formula & symmetry & case & observed & method & calculated smallest direct gap [eV] \\
\hline
cubic magnesia (MgO) & Fm-3m & biaxially strained by -0.5% in the (001) plane & unstrained MgO (Fm-3m): band gap 7.83 eV & GW (G₀W₀@PBE) & 7.229 \\